Q: What does r²SCAN give for orthorhombic intermetallic LaYIn3 (Cmcm, No. 63)?
A: The μ_Y is 0.16 μ_B.